rVV10 gives Hf₃Co₃GeSi₂ (P-6) a unit cell volume of 134.2 Å³ and a number of formula units Z of 1.

r2SCAN gives CaSc₂Ni₂ (P4/mbm) a conventional cell volume (10 atoms) of 193.0 Å³.